## IrCuGaAl [Cmme]
r2SCAN meta-GGA results
width of hyperbolic range: 0.00 eV
mean interband ε2 from 800 to 2500 nm: 6.9

## orthorhombic Ag5 Al7 [Amm2, #38]
r2SCAN meta-GGA results
width of hyperbolic range: 0.00 eV
mean interband ε2 from 800 to 2500 nm: 75

## SrAu3Ga4 [P4/mmm]
r2SCAN meta-GGA results
width of hyperbolic range: 0.00 eV
mean interband ε2 from 800 to 2500 nm: 38

## tetragonal Al1 Pd1 Zr4 [I422, #97]
r2SCAN meta-GGA results
width of hyperbolic range: 0.00 eV
mean interband ε2 from 800 to 2500 nm: 60

## Sc2PtAl [P4/mmm]
r2SCAN meta-GGA results
width of hyperbolic range: 0.00 eV
mean interband ε2 from 800 to 2500 nm: 30

## rhombohedral Ca2 Cu15 Zn2 [R3̄m, #166]
r2SCAN meta-GGA results
width of hyperbolic range: 0.00 eV
mean interband ε2 from 800 to 2500 nm: 42

## tetragonal Ag4 Ga1 Y5 [P4/mmm, #123]
r2SCAN meta-GGA results
width of hyperbolic range: 0.00 eV
mean interband ε2 from 800 to 2500 nm: 34

## monoclinic C1 S2 V6 [C2/m, #12]
r2SCAN meta-GGA results
width of hyperbolic range: 0.00 eV
mean interband ε2 from 800 to 2500 nm: 52

## orthorhombic Cu1 Mg1 Rh1 [Imma, #74]
r2SCAN meta-GGA results
width of hyperbolic range: 0.00 eV
mean interband ε2 from 800 to 2500 nm: 38

## Ba2Cu3ZnGe4 [P-4m2]
r2SCAN meta-GGA results
width of hyperbolic range: 0.00 eV
mean interband ε2 from 800 to 2500 nm: 25

## YNi2Ga2 [I4/mmm]
r2SCAN meta-GGA results
width of hyperbolic range: 0.00 eV
mean interband ε2 from 800 to 2500 nm: 27

## CaAu4Si [Cmcm]
r2SCAN meta-GGA results
width of hyperbolic range: 0.00 eV
mean interband ε2 from 800 to 2500 nm: 51

## tetragonal Bi2 In9 Mg1 [P4/mmm, #123]
r2SCAN meta-GGA results
width of hyperbolic range: 0.00 eV
mean interband ε2 from 800 to 2500 nm: 92

## orthorhombic Ca2 La3 Ru1 [Immm, #71]
r2SCAN meta-GGA results
width of hyperbolic range: 0.00 eV
mean interband ε2 from 800 to 2500 nm: 36

## Ac2Rh2I [P-6m2]
r2SCAN+rVV10 results
width of hyperbolic range: 0.09 eV
mean interband ε2 from 800 to 2500 nm: 15

## orthorhombic In1 Th2 Zn2 [Cmmm, #65]
r2SCAN meta-GGA results
width of hyperbolic range: 0.00 eV
mean interband ε2 from 800 to 2500 nm: 45

## tetragonal Au1 Ga1 Mg4 [P4/mmm, #123]
r2SCAN meta-GGA results
width of hyperbolic range: 0.00 eV
mean interband ε2 from 800 to 2500 nm: 41

## Sr2Pd3AuZn4 [P-4m2]
r2SCAN meta-GGA results
width of hyperbolic range: 0.00 eV
mean interband ε2 from 800 to 2500 nm: 44

## hexagonal Nb2 Ru1 Zn3 [P6₃/mmc, #194]
r2SCAN meta-GGA results
width of hyperbolic range: 0.00 eV
mean interband ε2 from 800 to 2500 nm: 58

## hexagonal Pt1 Sc1 Y1 [P6̄2m, #189]
r2SCAN meta-GGA results
width of hyperbolic range: 0.00 eV
mean interband ε2 from 800 to 2500 nm: 23

## tetragonal Ir3 Pd1 Si4 Y2 [P4̄m2, #115]
r2SCAN meta-GGA results
width of hyperbolic range: 0.00 eV
mean interband ε2 from 800 to 2500 nm: 42

## hexagonal Al2 Ba1 [P6/mmm, #191]
r2SCAN meta-GGA results
width of hyperbolic range: 0.00 eV
mean interband ε2 from 800 to 2500 nm: 21

## Li2PdH5 [Cmcm]
r2SCAN meta-GGA results
width of hyperbolic range: 3.54 eV
mean interband ε2 from 800 to 2500 nm: 0.45

## hexagonal C2 Hf4 P1 Zn1 [P6̄m2, #187]
r2SCAN meta-GGA results
width of hyperbolic range: 0.03 eV
mean interband ε2 from 800 to 2500 nm: 27

## orthorhombic Cu2 Pt1 Si1 [Immm, #71]
r2SCAN meta-GGA results
width of hyperbolic range: 0.00 eV
mean interband ε2 from 800 to 2500 nm: 19

## Sb3As [R-3m]
r2SCAN+rVV10 results
width of hyperbolic range: 0.00 eV
mean interband ε2 from 800 to 2500 nm: 61

## La5AlS4 [I4/m]
r2SCAN+rVV10 results
width of hyperbolic range: 0.00 eV
mean interband ε2 from 800 to 2500 nm: 22

## monoclinic Ba1 Pt1 Si1 [P2₁/c, #14]
r2SCAN meta-GGA results
width of hyperbolic range: 0.00 eV
mean interband ε2 from 800 to 2500 nm: 24

## rhombohedral Mg7 Sr3 Zn2 [R3̄m, #166]
r2SCAN meta-GGA results
width of hyperbolic range: 0.00 eV
mean interband ε2 from 800 to 2500 nm: 43

## Mg5InSn3 [P63/mcm]
r2SCAN meta-GGA results
width of hyperbolic range: 0.00 eV
mean interband ε2 from 800 to 2500 nm: 81

## tetragonal In1 Pd3 Sn4 Sr2 [P4̄m2, #115]
r2SCAN meta-GGA results
width of hyperbolic range: 0.00 eV
mean interband ε2 from 800 to 2500 nm: 31

## tetragonal Al2 Ir1 Pt1 [P4/mmm, #123]
r2SCAN meta-GGA results
width of hyperbolic range: 0.00 eV
mean interband ε2 from 800 to 2500 nm: 25